Calculated properties

crystal & symmetry & case & functional & result & experiment \\
\hline
Ni2CoO2(BO3) & Pbam & - & r²SCAN+U & electron DOS effective mass 1.7 mₑ; N$_{c}$ at room temperature 5.6e+19 per cm³; CB1–CB2 separation within the CBM spin channel 0.02 eV; ΔE from CBM to opposite-spin CBM 0.15 eV; effective mass of holes 1.9 mₑ; DOS effective mass m*$_{DOS}$ (holes) 1.2 mₑ & - \\
AgAu$_{2}$GaTe$_{4}$ & I$\bar{4}$2m & - & r²SCAN+rVV10 & silver 4d occupation number per atom 9.8; barycentre of the filled part of the Ag 4d band referenced to the Fermi energy -4.33 eV; gold 5d occupation number per atom 9.7; barycentre of the filled part of the Au 5d band referenced to the Fermi energy -4.20 eV; gallium 4s occupation number per atom 1.2; barycentre of the filled part of the Ga 4s band referenced to the Fermi energy -7.17 eV & - \\
Bi$_{2}$Te$_{1.467}$Se$_{1.533}$ & R$\bar{3}$m & random solid solution & r²SCAN+rVV10 & energy of mixing 13.9 meV per atom; ΔH$_{mix}$/[x(1 − x)] 0.093 eV per shared site; density 7.51 g/cm^3; deviation from Vegard's law, (V − V$_{Vegard}$)/V$_{Vegard}$ 0.6 % & - \\
NaFeO2 & Pna21 & - & B3LYP & ΔE$_{f}$ -1.9 eV/atom & formation enthalpy = -698.3 kJ/mol (orthorhombic, 298 K) \\
HfRuSn & P$\bar{6}$2m & - & r²SCAN & electric field gradient (EFG) V$_{zz}$ at hafnium nuclei 11.4 ×10²¹ V/m²; Hf-site field-gradient asymmetry parameter 0.47; magnitude of the Hf quadrupole coupling constant 926 MHz; highest pure quadrupole resonance frequency of hafnium 194 MHz; electric field gradient (EFG) V$_{zz}$ at tin nuclei 16.5 ×10²¹ V/m²; Sn-site field-gradient asymmetry parameter 0.08 & - \\
Ca$_{2}$LaAg$_{3}$ & P4/mmm & - & r²SCAN & 400–700 nm absorption cross section per volume of a sphere in water in the small-particle limit 37 μm²/μm³; 700–1350 nm absorption cross section per volume of a sphere in water in the small-particle limit 6.6 μm²/μm³ & - \\
MgGeTeO$_{6}$ & P$\bar{3}$1c & 300 K & r²SCAN & third-order anharmonic force in classically sampled thermal configurations as a percent of the harmonic force 12; percent of heat-carrying phonon scattering due to four-phonon processes 3; percentage of lattice thermal conductivity from wave-like tunnelling 3 & - \\
YAgOTe & P4/nmm & - & r²SCAN & ΔE$_{f}$ -2.0 eV/atom & - \\